DFT results

Formula	Symmetry	Method	Remark	Result
AgMg2O6W	P1	r2SCAN and HSE06	signs depend on the cell's orientation	d11 coefficient -2.6 pC/N; d12 coefficient 5.4 pC/N; d13 coefficient 1.1 pC/N; d14 coefficient -22.4 pC/N; d15 coefficient -2.1 pC/N; d16 coefficient 5.6 pC/N
RbAu(IO3)4	C2	r2SCAN	signs depend on the cell's orientation	d14 coefficient 10.2 pC/N; d16 coefficient -21.3 pC/N; d21 coefficient -4.7 pC/N; d22 coefficient -4.4 pC/N; d23 coefficient -7.0 pC/N; d25 coefficient 1.0 pC/N
GeO24P6Ta3	R3	PBEsol+U	signs depend on the cell's orientation	d11 coefficient 0.4 pC/N; d14 coefficient 0.5 pC/N; d15 coefficient -3.5 pC/N; d22 coefficient -0.3 pC/N; d31 coefficient -0.1 pC/N; d33 coefficient -0.2 pC/N